DFT results

Crystal	Symmetry	Case	Functional	Remark	Result
largely disordered AuLa electrode on a-Al2O3	-	-	r2SCAN meta-GGA	a learned potential made the glass	work function of the separated electrode 2.621 eV; unrelaxed work of separation 3.327 J m-2
orthorhombic ZnGeN2	Pna21	Zn migration by the vacancy mechanism, charge: 2, path: the easiest	HSE06 on a learned potential's paths	-	Em 1.25 eV
hexagonal Nb4Cu3	P6/mmm	-	PET-MAD-S 1.6 (machine-learned potential)	-	cell volume per atom 15.3 Å^3/atom
orthorhombic Sc5Rh6Sn	Cmmm	-	r2SCAN meta-GGA	-	Drude plasma energy ħΩ_p 3.47 eV; RMS Fermi velocity 4.50 ×10⁵ m/s; figure of merit ρ0λ 19.9 ×10⁻¹⁶ Ω m²; minimum plasma frequency 3.00 eV; largest intraband plasma frequency 3.75 eV; ρλ product along the best axis 16.3 ×10⁻¹⁶ Ω m²
MgSb2O6	C2/m	-	r2SCAN+D3(BJ)	-	average electron effective mass 0.32 m0
tetragonal MgNiIr4Ga2	P4/mmm	-	r2SCAN + SOC	-	spin magnetization 0.22 T
Ca2CuSn2	C2/m	-	r2SCAN meta-GGA	-	CIELAB lightness L* 76; CIE a* 3; b* value -1; C* (CIELAB color) 3
hexagonal PtNi5	P-6m2	-	MEAM (force field)	-	lowest Γ-point phonon frequency excluding acoustic modes (imaginary reported as negative) 58.05 1/cm
rhombohedral Ac6IrO12	R-3	-	HSE06 hybrid DFT	-	calculated lowest direct bandgap 2.31 eV; calculated band gap with SOC 2.02 eV
trigonal BiAlTeO6	P312	-	r2SCAN meta-GGA	-	cell volume per atom 12.4 Å^3/atom
ScTi5Co6	Immm	-	r2SCAN meta-GGA	-	Drude plasma energy ħΩ_p 3.85 eV; RMS Fermi velocity 3.91 ×10⁵ m/s; figure of merit ρ0λ 13.8 ×10⁻¹⁶ Ω m²; minimum plasma frequency 3.67 eV; largest intraband plasma frequency 4.04 eV; ρλ product along the best axis 12.7 ×10⁻¹⁶ Ω m²
monoclinic HfTaNbSi6	P2	-	PET-OMAD-S (machine-learned potential)	-	lowest Γ-point phonon frequency excluding acoustic modes (imaginary reported as negative) 106.6 1/cm
a-Te-As-Sb-Si (31 at.% As, 15 at.% Sb and 13 at.% Si, balance Te)	-	-	a learned potential	-	specific mass 5.091 g/cc; atomic number density 31.457 atoms/nm³; mean number of nearest neighbours per atom 2.862
orthorhombic Y4GePTe2	Cmmm	-	MS-B86bl	doubtful: it includes the strain energy of another functional's geometry	ΔEf -1.34 eV per atom
rhombohedral ordered MgSe0.75S0.25	R3m	-	HSE06 hybrid DFT	-	calculated E_gap 3.69 eV
cubic CaIn2O4 (calcium indate)	Fd-3m	-	r2SCAN meta-GGA	-	temperature derivative of the conduction band minimum energy at room temperature without thermal expansion -0.24 meV/K; zero-point renormalization of the conduction band minimum at fixed lattice parameters -121 meV; fixed-lattice ΔE_CBM(300 K) -158 meV